Computed values

* alpha-Sn(110) (space group Fd-3m, No. 227), terminated by a half layer of Sn over Sn: DFT (r2SCAN) direction-averaged surface stress (tensile positive) -0.1 N/m